{"compound": "Ho3FeB7", "space_group": "#63", "method": "r²SCAN", "degree of spin polarisation at the Fermi energy in per cent (4f moments omitted)": -8}